We ran r²SCAN on LiGe<sub>2</sub>P<sub>3</sub> [Cm] and found that its cell volume per atom is 20.2 A^3/atom.